[B1WC] Ge1 S10 Sb6 (R-3m), under 1 GPa pressure: calculated smallest direct gap = 0.797 eV
[r²SCAN0] Hf3N4 (C2/m): calculated smallest direct gap = 2.862 eV [experiment: Hf3N4 (cubic Th3P4 type, I-43d): band gap = 1.8 eV (nearly direct; spectroscopy combined with theory, soft X-ray spectroscopy)]
[DD-RSH-CAM] C4H7N3S2 (P21/c) (remark: doubtful: the cells may differ in a second way, such as a distortion that only some of them made, so their differences needn't come from the stated change): calculated smallest direct gap = 4.042 eV
[DD-PBE0] C11H15CuCl2N2O2 (P1), under 1 GPa pressure: calculated smallest direct gap = 2.439 eV
[HSE06] Al1 Rh1 Ru1 Ti1 (F-43m), -2.4% (110) biaxial strain (remark: doubtful): calculated smallest direct gap = 0.331 eV
[HSE06] Cd4 Se5 Zn1 (I-4): calculated smallest direct gap = 1.619 eV, hole mass (harmonic mean over directions) = 0.266 m_e
[HSE12] C5 Si4 Sn1 (P3m1): calculated smallest direct gap = 3.549 eV
[PBEsol0] Al3 As1 Ga1 Sb3 (R3m): calculated smallest direct gap = 1.490 eV
[HISS] NaLiZnSe2 (C2/m), (110) surface, 3.8 Å film: calculated smallest direct gap = 3.889 eV
[GLLB-SC] Mo1 O8 V2 (Cmm2), +2% (001) biaxial strain, out-of-plane dimension fixed: calculated smallest direct gap = 2.676 eV
[HSE06] MgTiN2 (R-3m), at 3 GPa: calculated smallest direct gap = 2.608 eV
[GW (G0W0@r²SCAN)] PtSe5SF2 (P1): calculated smallest direct gap = 2.043 eV
[r²SCAN+D4+SOC] Al2 Ga1 In2 Sb5 (R3m), under 1 GPa pressure (remark: doubtful: the gap is so narrow that the bands may be crossed or inverted): calculated smallest direct gap = 0.078 eV
[HSE12] Al3 Bi2 P1 (P3m1), keeping the Al3PSb2 lattice: calculated smallest direct gap = 0.475 eV
[HSE06] H6 Na1 Pb1 Rh1 (F-43m): calculated smallest direct gap = 2.856 eV
[HSE06] Cd3SSe2 (P31m): calculated smallest direct gap = 1.665 eV